Simulation summary

| Formula | Symmetry | Method | Result |
|---|---|---|---|
| Pd₈AgBi₂ | Immm, #71 | r²SCAN | interband contribution to ε_2 at 3 eV 9.7; interband contribution to ε_2 at 5 eV 6.2 |
| MgRh₄Se₈ | F4̄3m, #216 | r²SCAN | interband contribution to ε_2 at 0.5 eV 32; interband contribution to ε_2 at 0.75 eV 8.6; interband contribution to ε_2 at 1 eV 5.6; interband contribution to ε_2 at 1.25 eV 6.3; interband contribution to ε_2 at 1.5 eV 7.3; interband contribution to ε_2 at 2 eV 13 |
| CaY₂Au₆ | P6/mmm, #191 | r²SCAN | interband contribution to ε_2 at 3 eV 5.9; interband contribution to ε_2 at 5 eV 5.8 |
| Rh2Al | Pnma | r²SCAN | interband contribution to ε_2 at 3 eV 14; interband contribution to ε_2 at 5 eV 5.5 |
| Y4HfAs5 | I4/m | r²SCAN | interband contribution to ε_2 at 3 eV 11; interband contribution to ε_2 at 5 eV 9.0 |
| Ba2NiPt3Sn4 | P-4m2 | r²SCAN | interband contribution to ε_2 at 3 eV 6.1; interband contribution to ε_2 at 5 eV 8.8 |
| Ba₂IrAu | P2₁/m, #11 | r²SCAN | interband contribution to ε_2 at 3 eV 8.9; interband contribution to ε_2 at 5 eV 5.9 |
| Ta4Nb3Sn | P4/mmm | r²SCAN | interband contribution to ε_2 at 0.5 eV 67; interband contribution to ε_2 at 0.75 eV 48; interband contribution to ε_2 at 1 eV 41; interband contribution to ε_2 at 1.25 eV 41; interband contribution to ε_2 at 1.5 eV 36; interband contribution to ε_2 at 2 eV 23 |
| alpha-NbPd₃ | - | r²SCAN | interband contribution to ε_2 at 3 eV 39; interband contribution to ε_2 at 5 eV 7.5 |
| CaMg₆Ga₂ | P4/mmm, #123 | r²SCAN | interband contribution to ε_2 at 3 eV 6.7; interband contribution to ε_2 at 5 eV 2.2 |
| Mg2Ni12Si7 | P-6 | r²SCAN | interband contribution to ε_2 at 0.5 eV 88; interband contribution to ε_2 at 0.75 eV 62; interband contribution to ε_2 at 1 eV 39; interband contribution to ε_2 at 1.25 eV 34; interband contribution to ε_2 at 1.5 eV 26; interband contribution to ε_2 at 2 eV 18 |
| Ca₃LaIn₂ | Pmc2₁, #26 | r²SCAN | interband contribution to ε_2 at 0.5 eV 45; interband contribution to ε_2 at 0.75 eV 34; interband contribution to ε_2 at 1 eV 35; interband contribution to ε_2 at 1.25 eV 29; interband contribution to ε_2 at 1.5 eV 23; interband contribution to ε_2 at 2 eV 15 |
| La₈As₃SeS₄ | R3̄m, #166 | r2SCAN+rVV10 | interband contribution to ε_2 at 0.5 eV 15; interband contribution to ε_2 at 0.75 eV 3.8; interband contribution to ε_2 at 1 eV 1.5; interband contribution to ε_2 at 1.25 eV 0.99; interband contribution to ε_2 at 1.5 eV 0.75; interband contribution to ε_2 at 2 eV 1.3 |
| NaTl2 | I4/mmm | r²SCAN | interband contribution to ε_2 at 0.5 eV 23; interband contribution to ε_2 at 0.75 eV 23; interband contribution to ε_2 at 1 eV 46; interband contribution to ε_2 at 1.25 eV 22; interband contribution to ε_2 at 1.5 eV 19; interband contribution to ε_2 at 2 eV 28 |
| TaNiIr | P6₃/mmc, #194 | r²SCAN | interband contribution to ε_2 at 3 eV 25; interband contribution to ε_2 at 5 eV 13 |
| Ti₄SnC₂P | P6̄m2, #187 | r²SCAN | interband contribution to ε_2 at 3 eV 16; interband contribution to ε_2 at 5 eV 11 |
| Mg₂AgAl₃ | R3̄m, #166 | r²SCAN | interband contribution to ε_2 at 3 eV 11; interband contribution to ε_2 at 5 eV 2.2 |
| PdPt₉Cu₂ | P4/mmm, #123 | r²SCAN | interband contribution to ε_2 at 3 eV 10; interband contribution to ε_2 at 5 eV 4.4 |
| Y₆Cu₅Au | Cmmm, #65 | r²SCAN | interband contribution to ε_2 at 3 eV 6.1; interband contribution to ε_2 at 5 eV 8.4 |
| MgV₄Ir₅ | P4/mmm, #123 | r²SCAN | interband contribution to ε_2 at 0.5 eV 52; interband contribution to ε_2 at 0.75 eV 40; interband contribution to ε_2 at 1 eV 33; interband contribution to ε_2 at 1.25 eV 32; interband contribution to ε_2 at 1.5 eV 36; interband contribution to ε_2 at 2 eV 32 |
| Ag₂Pd₃Se₆ | C2/m, #12 | r²SCAN | interband contribution to ε_2 at 3 eV 5.6; interband contribution to ε_2 at 5 eV 4.7 |
| DyRu₂Ge₂ | I4/mmm, #139 | r²SCAN | interband contribution to ε_2 at 3 eV 9.3; interband contribution to ε_2 at 5 eV 8.4 |
| LaMgGeSi | I4₁/amd, #141 | r²SCAN | interband contribution to ε_2 at 0.5 eV 44; interband contribution to ε_2 at 0.75 eV 31; interband contribution to ε_2 at 1 eV 27; interband contribution to ε_2 at 1.25 eV 23; interband contribution to ε_2 at 1.5 eV 21; interband contribution to ε_2 at 2 eV 21 |
| Ni₅SiTe₂ | I4/mmm, #139 | r2SCAN+rVV10 | interband contribution to ε_2 at 0.5 eV 29; interband contribution to ε_2 at 0.75 eV 37; interband contribution to ε_2 at 1 eV 23; interband contribution to ε_2 at 1.25 eV 37; interband contribution to ε_2 at 1.5 eV 30; interband contribution to ε_2 at 2 eV 23 |
| Ce₂Ni₂Sn | Immm, #71 | r²SCAN | interband contribution to ε_2 at 0.5 eV 50; interband contribution to ε_2 at 0.75 eV 38; interband contribution to ε_2 at 1 eV 36; interband contribution to ε_2 at 1.25 eV 32; interband contribution to ε_2 at 1.5 eV 26; interband contribution to ε_2 at 2 eV 21 |
| VNiRuGa | I4̄m2, #119 | r²SCAN | interband contribution to ε_2 at 3 eV 26; interband contribution to ε_2 at 5 eV 9.3 |
| BaLaPd₂Sn₄ | Amm2, #38 | r²SCAN | interband contribution to ε_2 at 3 eV 11; interband contribution to ε_2 at 5 eV 7.4 |
| Sr₂Pt₄ZnGe₃ | P4̄m2, #115 | r²SCAN | interband contribution to ε_2 at 0.5 eV 73; interband contribution to ε_2 at 0.75 eV 50; interband contribution to ε_2 at 1 eV 28; interband contribution to ε_2 at 1.25 eV 19; interband contribution to ε_2 at 1.5 eV 16; interband contribution to ε_2 at 2 eV 11 |
| BiInSe₂ | C2/m, #12 | r2SCAN+rVV10 | interband contribution to ε_2 at 0.5 eV 0.05; interband contribution to ε_2 at 0.75 eV 1.8; interband contribution to ε_2 at 1 eV 3.4; interband contribution to ε_2 at 1.25 eV 4.0; interband contribution to ε_2 at 1.5 eV 4.6; interband contribution to ε_2 at 2 eV 7.0 |
| Al | P4₁32, #213 | r²SCAN | interband contribution to ε_2 at 3 eV 4.9; interband contribution to ε_2 at 5 eV 1.2 |
| Dy₆FeSb₂ | P6̄2m, #189 | r2SCAN+rVV10 | interband contribution to ε_2 at 0.5 eV 46; interband contribution to ε_2 at 0.75 eV 36; interband contribution to ε_2 at 1 eV 31; interband contribution to ε_2 at 1.25 eV 26; interband contribution to ε_2 at 1.5 eV 19; interband contribution to ε_2 at 2 eV 12 |
| TiRu4Sn3 | I4/mmm | r²SCAN | interband contribution to ε_2 at 3 eV 25; interband contribution to ε_2 at 5 eV 11 |